Simulation summary

r2SCAN+SOC gives Ir2CuZn5 (I4/mmm, no. 139) (remark: doubtful) an average DOS within approximately ±0.4 eV of the Fermi level of 0.328 states/eV per atom.

HSE06 + SOC predicts that holes in Zn3Ta2O8 (C2/c, no. 15) has a Seebeck coefficient α for a doping density of 1e+18/cm³ at room temperature of 755 μV K⁻¹, a Seebeck coefficient α for a doping density of 1e+19/cm³ at room temperature of 556 μV K⁻¹, a Seebeck coefficient α for a doping density of 1e+20/cm³ at room temperature of 359 μV K⁻¹ and a Seebeck coefficient α for a doping density of 1e+21/cm³ at room temperature of 167 μV K⁻¹.

r²SCAN gives Ca2Pd2Cu (C2/c, no. 15) a Drude plasma frequency of 3.94 eV, a Fermi-surface rms average of vF of 6.33 ×10⁵ m/s, a bulk resistivity × electron mean free path of 20.9 ×10⁻¹⁶ Ω m², a plasma frequency along the direction where it is lowest of 3.65 eV, a maximum plasma frequency of 4.29 eV and an electrical resistivity times electron mean free path (ρ·λ) for transport along the best axis of 17.6 ×10⁻¹⁶ Ω m².

r²SCAN gives Ba2LaSbO6 (R-3, no. 148) a band-gap shift per unit pressure of 62.3 meV/GPa, a theoretical hydrostatic deformation potential of the gap (dE_g/dlnV) of -7.95 eV, a theoretical derivative of the smallest direct gap with respect to ln V of -7.95 eV and a K of 128 GPa.

HSE06 gives KLi2Pu2O7 (C2/m) a theoretical energy band gap of 1.9 eV.

r2SCAN+rVV10 predicts that F-43m CuBr(100) on F-43m BeTe(100), fit 2 has a separation work of 1.35 J/m2, a shortest nearest-neighbor distance across the interface of 2.40 Å and an interface dipole barrier of -0.189 eV.

r²SCAN gives AgI3O8 (Pnc2, no. 30) a shortest I–O bond length of 1.79 Å and a shortest Ag–O bond length of 2.41 Å.

r2SCAN+rVV10 predicts that C28H22N2O18Sm2 (P-1, no. 2) has an effective mass of electrons of 16.00 mₑ.

In the lab, Ga2Se3 (phase not stated) shows a cohesive energy of 3.37 eV per atom (heats of formation). r2SCAN+rVV10 gives Ga2Se3 (P6_122, no. 178) an energy above the convex hull of 34 meV per atom, an energy of cohesion of 3.49 eV per atom and a theoretical density of 5.04 g cm⁻³.

r²SCAN predicts that Ni5Rh2Cu (I4/mmm, no. 139) has a Ni 3d electron count per atom (filled states) of 8.8, a normalized first moment of the occupied Ni 3d projected density of states about EF of -2.12 eV, a Rh 4d electron count per atom (filled states) of 8.3, a normalized first moment of the occupied Rh 4d projected density of states about EF of -3.18 eV, a Cu 3d electron count per atom (filled states) of 9.7 and a normalized first moment of the occupied Cu 3d projected density of states about EF of -2.96 eV.

r2SCAN+rVV10 predicts that Na5TaS4Br2 (Amm2, no. 38) has an electric field gradient Vzz at Ta of -8.45 ×10²¹ V/m², an EFG asymmetry parameter η at the Ta site of 0.09, an absolute value of eQV_zz/h at the tantalum nucleus of 647 MHz, a frequency of the uppermost Ta NQR line of 139 MHz, an electric field gradient Vzz at Br of 5.30 ×10²¹ V/m² and an EFG asymmetry parameter η at the Br site of 0.35.

HSE06 gives C2H10CrN2O4 (P2_12_12_1, no. 19) a theoretical energy band gap of 4.8 eV.

r²SCAN predicts that FeNiAl12 (Amm2, no. 38) has a spontaneous magnetization of 0.008 T.

r²SCAN gives the neutral Cd vacancy (site 2 of 5) in Cd7HgS7Se (Cm, no. 8) (32 atoms per supercell) (remark: doubtful: the moment doesn't fit the electron count, so bands are partly filled on this k-mesh) a total spin magnetic moment of the cell of 1.452 μ_B and a maximum atom-resolved spin moment of 0.300 μ_B.

r2SCAN+rVV10 with HSE06 band edges predicts that Pr on the Zn site in ordered Mg0.8Zn0.2Se (R3m, no. 160) (growth conditions giving the lowest defect formation energy) (remark: further charges may be stable) has a defect formation energy with EF halfway between the VBM and CBM of 0.81 eV.

PBEsol gives Li2MgPbSe4 (I-4, no. 82) a theoretical energy band gap of 1.0 eV.

r²SCAN gives rocksalt ThAs an ωp of 5.4 eV, a root-mean-square Fermi velocity of 0.63 ×10⁶ m/s, a density of states at the Fermi level for both spins of 0.75 per eV per atom, an EPC constant λ of 0.40, a λtr of 0.48 and a phonon energy at which the cumulative transport electron-phonon coupling reaches half its total of 11 meV.

r2SCAN+rVV10 gives C22H28CuN2O10 (P-1, no. 2) an effective mass of electrons along the crystallographic a axis of 9.9 mₑ.

r²SCAN predicts that La3Ni7Au2 (R-3m) has a Drude plasma frequency of 2.41 eV, a Fermi-surface rms average of vF of 2.41 ×10⁵ m/s, a bulk resistivity × electron mean free path of 22.5 ×10⁻¹⁶ Ω m², a plasma frequency along the direction where it is lowest of 1.98 eV, a maximum plasma frequency of 3.09 eV and an electrical resistivity times electron mean free path (ρ·λ) for transport along the best axis of 14.6 ×10⁻¹⁶ Ω m².

r²SCAN gives SrPd2Sn2 (C2/m, no. 12) an absolute value of eQV_zz/h at the palladium nucleus of 89.7 MHz, a frequency of the uppermost Pd NQR line of 24.3 MHz, an electric field gradient Vzz at Sn of 15.0 ×10²¹ V/m² and an EFG asymmetry parameter η at the Sn site of 0.03.

r²SCAN predicts that Ca2Ir3PdGa4 (P-4m2, no. 115) has an electric field gradient Vzz at Ca of 0.96 ×10²¹ V/m², an EFG asymmetry parameter η at the Ca site of 0.75, an absolute value of eQV_zz/h at the calcium nucleus of 0.943 MHz, a frequency of the uppermost Ca NQR line of 0.190 MHz, an electric field gradient Vzz at Pd of 10.6 ×10²¹ V/m² and an EFG asymmetry parameter η at the Pd site of 0.00.

evGW0@PBEsol gives ordered In0.25Al0.75P (Amm2, no. 38) a theoretical energy band gap of 2.0 eV.

RPBE gives CsCl-type TmCd (Pm-3m, no. 221) a formation energy from the elements of -0.3 eV per atom.

r²SCAN predicts that GeS2 (I-42d, no. 122) (300 K) has a phonon thermal conductivity along the a axis of 6.5 W m⁻¹ K⁻¹, a phonon thermal conductivity along b of 6.5 W m⁻¹ K⁻¹ and a κph ∥ c of 9.0 W m⁻¹ K⁻¹.

r²SCAN gives an Al2Ge2O7(11-1) slab (C2/c, no. 15) (terminated by 2 O over AlO) an energy of the lowest unoccupied surface state below the CBM of 0.18 eV and a direction-averaged surface stress (tensile positive) of 2.4 N/m.

r2SCAN-L predicts that In2SbGaAlAs5 (Cm) has a mean atomic volume of 27 A^3/atom.

r²SCAN predicts that Sr2YbIrO6 (P21/c) has an average QTAIM charge of Sr of 1.63 e, an average QTAIM charge of Yb of 2.06 e, an average QTAIM charge of Ir of 2.07 e and an average QTAIM charge of O of -1.23 e.

r2SCAN+rVV10 gives ZnAu2SiTe4 (I-42m, no. 121) a shortest Si–Te bond length of 2.56 Å, a shortest Zn–Te bond length of 2.68 Å and a shortest Au–Te bond length of 2.70 Å.

r2SCAN+U predicts that LaYMo2O8 (I-4, no. 82) has a maximum spin moment within an atomic sphere of 0.47 μ_B.

r²SCAN predicts that In2Ga3As3Sb2 (R3m, no. 160) (+1.5% strain applied along the [0001] axis) has a mean ε_trans of -0.308 %.

HSE06 gives MoTeS4 (P2/m) a net magnetization of 0.3 μB per atom.

r²SCAN predicts that SrLaGa (Pnma, no. 62) has an ε1 at 633 nm of 0.78 and an imaginary part of the dielectric function at 633 nm of 22.